## Hf4RhIr3 in I4/mmm
r2SCAN meta-GGA results
unit cell volume: 280.2 Å³
number of atoms in the cell: 16

## NdB4 in P4/mbm
HSE06 hybrid DFT results
unit cell volume: 213.6 Å³
number of formula units Z: 4
volume per atom: 10.68 Å³

## CsRbMgCrH6 in P3m1
SCAN+rVV10 results
unit cell volume (Z = 1): 163.1 Å³

## IrMn in P4/mmm
BEEF-vdW results
unit cell volume (2 atoms): 26.89 Å³

## ordered Ba0.5Sr0.5Hf0.5Zr0.5O3 in Pmmm
r2SCAN meta-GGA results
unit cell volume (10 atoms): 144.2 Å³

## ordered Mg0.25Cd0.75S0.25Te0.75 in Pm
GGA-PBEsol results
unit cell volume (8 atoms): 250.1 Å³

## Mg5S3SeTe in Imm2
MS0 results
unit cell volume: 506.8 Å³
number of formula units Z: 2

## CO2 in Fddd
PET-OMAD-S+D3(BJ) (machine-learned potential) results
unit cell volume: 386.6 Å³
number of formula units Z: 16

## MgZnO2 in P3m1
r2SCAN meta-GGA results
unit cell volume (4 atoms): 47.23 Å³
volume per atom: 11.81 Å³

## CaCuIn2 in Cmcm
GGA-PBEsol results
unit cell volume (16 atoms): 344.3 Å³

## NiSe4 in P21/c
r²SCAN+rVV10 results
unit cell volume (Z = 2): 213.8 Å³

## KNaMg2As2 in P4mm
r2SCAN meta-GGA results
unit cell volume: 149.8 Å³
number of atoms in the cell: 6
volume per atom: 24.97 Å³

## orthorhombic GeS in Pnma
rev-vdW-DF2 results
unit cell volume: 167.3 Å³
number of atoms in the cell: 8
volume per atom: 20.91 Å³

## YCl3 in P63/m
r2SCAN meta-GGA results
unit cell volume (8 atoms): 192.9 Å³

## MgLa3Mn in Pm-3m
r2SCAN meta-GGA results
unit cell volume: 150.1 Å³
number of formula units Z: 1

## HfSnO4 in F-43m
GGA-PBE results
unit cell volume (24 atoms): 720.3 Å³

## Pt4Pd3Au5 in Cm
r2SCAN meta-GGA results
unit cell volume: 384.8 Å³
number of formula units Z: 2
volume per atom: 16.03 Å³

## SnO2 in Fd-3m
rigid-ion Morse (force field) results
unit cell volume: 695.5 Å³
number of formula units Z: 8

## Be2Mg2OTe3 in P-4m2
GGA-PBEsol results
unit cell volume (8 atoms): 173.5 Å³

## K3NbSe4 in Cmc21
GGA-PBE results
unit cell volume: 1092 Å³
number of atoms in the cell: 32
volume per atom: 34.11 Å³

## Na6OSe2 in P-3m1
SevenNet-l3i5+D3(BJ) (machine-learned potential) results
unit cell volume (9 atoms): 174.6 Å³

## ZnTe
r2SCAN meta-GGA results
unit cell volume: 226.0 Å³
number of formula units Z: 4

## NiAg5In4 in C2/m
GGA-PBEsol results
unit cell volume: 398.7 Å³
number of atoms in the cell: 20

## EuIrSi2 in Cmcm
r2SCAN meta-GGA results
unit cell volume: 301.4 Å³
number of atoms in the cell: 16
volume per atom: 18.84 Å³